First-principles data

Within r2SCAN meta-GGA, In2Ga2Sb3As (P3m1) is found to have a unit cell volume (8 atoms) of 243.9 Å³ and a volume per atom of 30.48 Å³.

trirutile-type magnesium ditantalate was studied in PET-OMat-S+D3(BJ) (machine-learned potential), where its conventional cell volume equals 207.6 Å³ and its number of formula units Z equals 2.

Within MACE-MPA-0 (machine-learned potential), HfZrN (Cmmm) is found to have a cell volume V of 190.7 Å³ and a number of formula units Z of 4.

In (Fm-3m) was studied in PET-OMat-S (machine-learned potential), where its cell volume V (4 atoms) equals 110.1 Å³.

Within DFT (PBEsol), ScTi4Al5 (P4/mmm) is found to have a cell volume of 163.3 Å³ and a number of formula units Z of 1.

IrCo4Ni3 (P3m1) was studied in DFT (PBEsol), where its unit cell volume (8 atoms) equals 88.70 Å³.

Within mBEEF, La2CuZn (Pmm2) is found to have a cell volume of 97.20 Å³, a number of atoms in the cell of 4 and a volume per atom of 24.30 Å³.

Within r2SCAN meta-GGA, Cs2LiBiF6 (Fm-3m) is found to have a unit cell volume of 706.4 Å³, a number of formula units Z of 4 and a volume per atom of 17.66 Å³.

ordered Al0.5Ga0.5As (P3m1) was studied in PET-OMat-S (machine-learned potential), where its unit cell volume (4 atoms) equals 94.68 Å³.

Within MACE-MPA-0 (machine-learned potential), CaB6 (calcium boride) (Pm-3m) is found to have a conventional cell volume (Z = 1) of 70.40 Å³.

SrPtP (P-6m2) was studied in r2SCAN meta-GGA, where its unit cell volume equals 65.94 Å³ and its number of atoms in the cell equals 3.

In5P2As2Sb (Imm2) was studied in r2SCAN meta-GGA, where its conventional cell volume equals 571.3 Å³ and its number of atoms in the cell equals 20.

Rb3NaRu2O8 (P-3m1) was studied in r2SCANh, where its unit cell volume (14 atoms) equals 250.5 Å³.

Within GFN1-xTB (tight binding), C (carbon) (R-3m) is found to have a volume of the unit cell (hexagonal axes) of 104.4 Å³ and a number of atoms in the cell of 12.

Within r2SCAN+rVV10, KNi2Co2Se4 (I-4m2) is found to have a conventional cell volume (18 atoms) of 350.3 Å³.

CuAlSe2 (copper aluminium diselenide) (R-3m) was studied in SevenNet-l3i5 (machine-learned potential), where its unit-cell volume (hexagonal axes) equals 270.2 Å³, its number of atoms in the cell equals 12 and its volume per atom equals 22.51 Å³.

Within DFT (PBEsol), CuAl2-type dichromium boride is found to have a cell volume V (Z = 4) of 109.5 Å³.

Within r2SCAN+D3(BJ), TaSn4S5Se5 (Cm) is found to have a unit cell volume of 731.2 Å³ and a number of atoms in the cell of 30.

Within r2SCAN meta-GGA, AcRuSi (P4/nmm) is found to have a unit-cell volume (6 atoms) of 145.0 Å³.

Within r2SCAN meta-GGA, Ca3Pt4Ge4 (Immm) is found to have a volume of the conventional unit cell (Z = 2) of 446.2 Å³.

Within HSE06 hybrid DFT, W2P3 (P-6m2) is found to have a cell volume V of 77.10 Å³ and a number of formula units Z of 1.

Within r2SCAN+D4, Th2SbON (I-4m2) is found to have a volume of the unit cell of 209.9 Å³, a number of formula units Z of 2 and a volume per atom of 20.99 Å³.

Within r2SCAN+rVV10, Cs2CuAmBr6 (Fm-3m) is found to have a unit cell volume of 1322 Å³ and a number of atoms in the cell of 40.

Within r2SCAN meta-GGA, Gd3AlO (Pm-3m) is found to have a cell volume (Z = 1) of 109.3 Å³.

Ti2O3 (titanium sesquioxide) (I-42d) was studied in r2SCAN+U, where its volume of the conventional unit cell equals 223.4 Å³ and its number of atoms in the cell equals 20.

fcc cobalt metal was studied in MEAM (force field), where its unit cell volume (4 atoms) equals 44.23 Å³.

Within DFT (PBEsol), Pb2ZrTiO6 (Pmm2) is found to have a unit cell volume (10 atoms) of 135.9 Å³.

Within MACE-MPA-0 (machine-learned potential), Sn4Pb9Si3 (P3m1) is found to have a unit cell volume (Z = 1) of 572.6 Å³.

Li2NaTaS4 (P-42m) was studied in DFT (PBEsol), where its volume of the conventional unit cell equals 249.6 Å³ and its number of atoms in the cell equals 8.

Within r2SCAN+rVV10, Ga2SeS (P-3m1) is found to have a volume of the unit cell of 184.4 Å³ and a number of formula units Z of 2.

CuSbS2O8 (Pm) was studied in DFT (PBEsol), where its conventional cell volume (12 atoms) equals 155.4 Å³.

RhAuCu2Zn4 (Pmmm) was studied in DFT (PBE), where its cell volume equals 112.9 Å³, its number of formula units Z equals 1 and its volume per atom equals 14.12 Å³.